Calculated properties

Calculations on Ni4Rh5Zn in P4/mmm with PBEsol+DMFT yield a Sommerfeld coefficient γ of 48.22 mJ/(mol K²).

With PET-MAD, harmonic, on a structure that the potential relaxed and DFT didn't, we obtain for monoclinic YSbSe4 in C2/m, monoclinic a MLIP ratio of the top to the bottom of the first phonon gap (1 if gapless) of 1.19, a MLIP zero-point energy E_ZPE of 23.2 meV/atom and a MLIP vibrational entropy S_vib at 298 K of 252.0 J/(mol K).

With r²SCAN, we obtain for orthorhombic Cu10HfSr in Pmmm, orthorhombic an E_above_hull of 59 meV/atom, a cohesion energy of 3.96 eV/atom, a DOS at the Fermi level of 0.46 per eV per atom, a Sommerfeld constant without mass enhancement of 13.1 mJ/(mol K²), a crystallographic density Dx of 8.59 g/cc and a formation energy with SOC of -0.032 eV/atom.

With r²SCAN, we obtain for LaSn4 in Imma an E_above_hull of 61 meV/atom, a cohesion energy of 3.78 eV/atom, a DOS at the Fermi level of 0.41 per eV per atom, a Sommerfeld constant without mass enhancement of 4.90 mJ/(mol K²), a crystallographic density Dx of 7.25 g/cc and a formation energy with SOC of -0.388 eV/atom.

With r²SCAN, we obtain for Ti3Ni2Al3 in P-62m an E_above_hull of 59 meV/atom, a cohesion energy of 4.75 eV/atom, a DOS at the Fermi level of 0.73 per eV per atom, a Sommerfeld constant without mass enhancement of 13.68 mJ/(mol K²) and a crystallographic density Dx of 4.82 g/cc.

With r²SCAN, we obtain for tetragonal Ir5Rh4Ni in P4/mmm, tetragonal an E_above_hull of 26 meV/atom, a cohesion energy of 6.20 eV/atom, a DOS at the Fermi level of 1.06 per eV per atom, a Sommerfeld constant without mass enhancement of 25.1 mJ/(mol K²), a crystallographic density Dx of 17.43 g/cc and a formation energy with SOC of -0.014 eV/atom.

Calculations on rhombohedral CrS2O8 in R3, rhombohedral with r²SCAN+U yield an E_above_hull of 85 meV/atom, a DOS at the Fermi level of 0.39 per eV per atom, a Sommerfeld constant without mass enhancement of 10.1 mJ/(mol K²) and a crystallographic density Dx of 2.95 g/cc.

Calculations on tetragonal AgPt6Fe in P4/mmm, tetragonal with r²SCAN yield an E_above_hull of 30 meV/atom, a cohesion energy of 5.36 eV/atom, a DOS at the Fermi level of 0.79 per eV per atom, a Sommerfeld constant without mass enhancement of 14.88 mJ/(mol K²), a crystallographic density Dx of 18.29 g/cc and a formation energy with SOC of -0.138 eV/atom.